* LiLa3Ti4O12 in Cm: r2SCAN+rVV10 conventional cell volume 470.4 Å³, number of formula units Z 2